First-principles data

| Crystal | Symmetry | Case | Method | Result |
|---|---|---|---|---|
| Li₄Sr₃Ge₂N₆ | C2/m | absolute temperature 300 K | r2SCAN meta-GGA | lattice component of thermal conductivity (κl) 2.5 W/mK; kL (no isotope scattering) 2.5 W/mK; phonon thermal conductivity for a grain size of 100 nm 2.0 W/mK; lattice component of thermal diffusivity 1.0 mm²/s; heat capacity at constant volume (Cv) 2.48 MJ/(m³ K); heat-capacity-weighted anharmonic phonon linewidth as a percentage of frequency 3.1 |
| Al2Te5 | C2/m | at 600 K | r2SCAN+rVV10 | phonon thermal conductivity along the a axis 0.38 W/mK; lattice thermal conductivity along [010] 3.1 W/mK; c-axis lattice thermal conductivity 0.60 W/mK |
| Hg₂BeTe₃ | Cmc2₁ | absolute temperature 300 K | r2SCAN+rVV10 | lattice component of thermal conductivity (κl) 0.72 W/mK; kL (no isotope scattering) 0.72 W/mK; phonon thermal conductivity for a grain size of 100 nm 0.45 W/mK; lattice component of thermal diffusivity 0.55 mm²/s; heat capacity at constant volume (Cv) 1.30 MJ/(m³ K); heat-capacity-weighted anharmonic phonon linewidth as a percentage of frequency 4.6 |
| TiRuIrGa | F-43m | absolute temperature 600 K | r2SCAN meta-GGA | lattice component of thermal conductivity (κl) 8.0 W/mK; kL (no isotope scattering) 8.2 W/mK; phonon thermal conductivity for a grain size of 100 nm 6.1 W/mK; lattice component of thermal diffusivity 2.8 mm²/s; heat capacity at constant volume (Cv) 2.90 MJ/(m³ K); heat-capacity-weighted anharmonic phonon linewidth as a percentage of frequency 0.89 |
| calcium ferrite | Pnma | absolute temperature 600 K | r2SCAN+U | lattice component of thermal conductivity (κl) 3.8 W/mK; kL (no isotope scattering) 3.8 W/mK; phonon thermal conductivity for a grain size of 100 nm 3.4 W/mK; lattice component of thermal diffusivity 1.1 mm²/s; heat capacity at constant volume (Cv) 3.64 MJ/(m³ K); heat-capacity-weighted anharmonic phonon linewidth as a percentage of frequency 5.2 |
| CsAu₃Se₂ | P-3m1 | absolute temperature 300 K | r2SCAN+rVV10 | lattice component of thermal conductivity (κl) 0.48 W/mK; kL (no isotope scattering) 0.48 W/mK; phonon thermal conductivity for a grain size of 100 nm 0.43 W/mK; lattice component of thermal diffusivity 0.35 mm²/s; heat capacity at constant volume (Cv) 1.37 MJ/(m³ K); heat-capacity-weighted anharmonic phonon linewidth as a percentage of frequency 6.0 |
| GaSbO3 | R-3 | at 600 K | r2SCAN+rVV10 | lattice component of thermal conductivity (κl) 9.0 W/mK; kL (no isotope scattering) 9.0 W/mK; phonon thermal conductivity for a grain size of 100 nm 4.9 W/mK; lattice component of thermal diffusivity 3.4 mm²/s; heat capacity at constant volume (Cv) 2.62 MJ/(m³ K); heat-capacity-weighted anharmonic phonon linewidth as a percentage of frequency 3.1 |
| Sc2In4O9 | P-3c1 | at 300 K | r2SCAN meta-GGA | phonon thermal conductivity along the a axis 10 W/mK; lattice thermal conductivity along [010] 10 W/mK; c-axis lattice thermal conductivity 10 W/mK |
| Sr₃AlP₃ | Cmce | absolute temperature 600 K | r2SCAN+rVV10 | phonon thermal conductivity along the a axis 1.3 W/mK; lattice thermal conductivity along [010] 1.2 W/mK; c-axis lattice thermal conductivity 1.5 W/mK |
| NiGa2GeO6 | C2/c | at 600 K | r2SCAN+U | phonon thermal conductivity along the a axis 8.2 W/mK; lattice thermal conductivity along [010] 9.0 W/mK; c-axis lattice thermal conductivity 12 W/mK |
| CuRu₂(P₂O₇)₂ | P-1 | absolute temperature 600 K | r2SCAN meta-GGA | lattice component of thermal conductivity (κl) 2.2 W/mK; kL (no isotope scattering) 2.2 W/mK; phonon thermal conductivity for a grain size of 100 nm 1.9 W/mK; lattice component of thermal diffusivity 0.74 mm²/s; heat capacity at constant volume (Cv) 2.95 MJ/(m³ K); heat-capacity-weighted anharmonic phonon linewidth as a percentage of frequency 4.8 |
| La₅Mo₂O₁₂ | P1 | absolute temperature 600 K | r2SCAN+U | phonon thermal conductivity along the a axis 2.2 W/mK; lattice thermal conductivity along [010] 2.6 W/mK; c-axis lattice thermal conductivity 2.2 W/mK |
| barium platinate | P6₃mc | absolute temperature 600 K | r2SCAN meta-GGA | phonon thermal conductivity along the a axis 1.1 W/mK; lattice thermal conductivity along [010] 1.1 W/mK; c-axis lattice thermal conductivity 12 W/mK |
| columbite manganese niobate | - | absolute temperature 600 K | r2SCAN+U | lattice component of thermal conductivity (κl) 3.0 W/mK; kL (no isotope scattering) 3.0 W/mK; phonon thermal conductivity for a grain size of 100 nm 2.6 W/mK; lattice component of thermal diffusivity 0.92 mm²/s; heat capacity at constant volume (Cv) 3.24 MJ/(m³ K); heat-capacity-weighted anharmonic phonon linewidth as a percentage of frequency 4.3 |
| LaY₇O₁₂ | I2₁2₁2₁ | absolute temperature 300 K | r2SCAN meta-GGA | lattice component of thermal conductivity (κl) 8.7 W/mK; kL (no isotope scattering) 8.7 W/mK; phonon thermal conductivity for a grain size of 100 nm 4.3 W/mK; lattice component of thermal diffusivity 3.9 mm²/s; heat capacity at constant volume (Cv) 2.21 MJ/(m³ K); heat-capacity-weighted anharmonic phonon linewidth as a percentage of frequency 1.5 |
| Gd2Si2O7 | P-1 | at 600 K | r2SCAN meta-GGA | phonon thermal conductivity along the a axis 1.2 W/mK; lattice thermal conductivity along [010] 1.2 W/mK; c-axis lattice thermal conductivity 1.2 W/mK |
| MgV₂O₂F₈ | C2/m | absolute temperature 300 K | r2SCAN+rVV10 | lattice thermal conductivity along [010] 3.1 W/mK |
| Gd₄Al₄O₁₁ | Pm | absolute temperature 600 K | r2SCAN meta-GGA | phonon thermal conductivity along the a axis 4.2 W/mK; lattice thermal conductivity along [010] 3.8 W/mK; c-axis lattice thermal conductivity 3.6 W/mK |
| LiCrSnS4 | Imma | at 300 K | r2SCAN meta-GGA | lattice component of thermal conductivity (κl) 10 W/mK; kL (no isotope scattering) 11 W/mK; phonon thermal conductivity for a grain size of 100 nm 5.0 W/mK; lattice component of thermal diffusivity 5.6 mm²/s; heat capacity at constant volume (Cv) 1.84 MJ/(m³ K); heat-capacity-weighted anharmonic phonon linewidth as a percentage of frequency 0.82 |
| K₂Zn₃(SeO₃)₄ | C2/c | absolute temperature 300 K | r2SCAN meta-GGA | lattice component of thermal conductivity (κl) 0.68 W/mK; kL (no isotope scattering) 0.68 W/mK; phonon thermal conductivity for a grain size of 100 nm 0.64 W/mK; lattice component of thermal diffusivity 0.34 mm²/s; heat capacity at constant volume (Cv) 2.02 MJ/(m³ K); heat-capacity-weighted anharmonic phonon linewidth as a percentage of frequency 7.6 |
| LiCaVF6 | P312 | at 300 K | r2SCAN+U | lattice component of thermal conductivity (κl) 3.3 W/mK; kL (no isotope scattering) 3.3 W/mK; phonon thermal conductivity for a grain size of 100 nm 2.8 W/mK; lattice component of thermal diffusivity 1.2 mm²/s; heat capacity at constant volume (Cv) 2.81 MJ/(m³ K); heat-capacity-weighted anharmonic phonon linewidth as a percentage of frequency 5.6 |
| Al(TeO3)F | P21/c | at 600 K | r2SCAN meta-GGA | phonon thermal conductivity along the a axis 4.2 W/mK; lattice thermal conductivity along [010] 4.5 W/mK; c-axis lattice thermal conductivity 4.6 W/mK |
| tavorite-type lithium cobalt fluorosulfate | - | absolute temperature 600 K | r2SCAN+U | lattice component of thermal conductivity (κl) 1.8 W/mK; kL (no isotope scattering) 1.8 W/mK; phonon thermal conductivity for a grain size of 100 nm 1.7 W/mK; lattice component of thermal diffusivity 0.56 mm²/s; heat capacity at constant volume (Cv) 3.28 MJ/(m³ K); heat-capacity-weighted anharmonic phonon linewidth as a percentage of frequency 7.1 |
| ordered Hf₀.₅Ti₀.₅O₂ | P-1 | absolute temperature 600 K | r2SCAN meta-GGA | lattice component of thermal conductivity (κl) 3.0 W/mK; kL (no isotope scattering) 3.0 W/mK; phonon thermal conductivity for a grain size of 100 nm 2.6 W/mK; lattice component of thermal diffusivity 0.86 mm²/s; heat capacity at constant volume (Cv) 3.50 MJ/(m³ K); heat-capacity-weighted anharmonic phonon linewidth as a percentage of frequency 5.0 |